Compound  Functional  Unit-cell volume (hexagonal axes, 12 atoms) [Å³]
CuPt-ordered In2SbAs  PET-OMat-S (machine-learned potential)  397.0